Computed values

Pb23GeO24 (#38) was studied in HSE06+D3, where its unit cell volume equals 1809 Å³ and its number of atoms in the cell equals 96. Within MACE-MPA-0+D3(BJ) (machine-learned potential), GeSi3O8 (#150) is found to have a unit cell volume of 389.5 Å³ and a number of atoms in the cell of 24. Within DFT (r2SCAN), LaRhP (#198) is found to have a unit cell volume (12 atoms) of 250.3 Å³. AuTeBr7 (#8) was studied in r2SCAN+D4, where its unit cell volume (Z = 2) equals 699.3 Å³ and its volume per atom equals 38.85 Å³. Hf3Zr5N (#156) was studied in DFT (r2SCAN), where its conventional cell volume (Z = 1) equals 188.5 Å³ and its volume per atom equals 20.94 Å³. Cs2Li3GaO4 (Ibam) was studied in DFT (r2SCAN), where its cell volume equals 594.4 Å³ and its number of formula units Z equals 4. Within DFT (r2SCAN), La3N2Se (P-3m1) is found to have a cell volume (6 atoms) of 128.9 Å³. Within DFT (r2SCAN), Ti2Nb3Co4CuGe5 (#119) is found to have a volume of the conventional unit cell of 454.2 Å³ and a number of formula units Z of 2.